Simulation summary

r2SCAN+U+rVV10 gives NaTiBr₄ (P2/m, no. 10) a mean Na Bader volume of 9.2 Å³, a mean Ti Bader volume of 10.6 Å³ and a mean Br Bader volume of 37.1 Å³. r2SCAN+rVV10 gives CsCdAsS3 (P21/c) a splitting of the top two valence bands of 0.00 eV.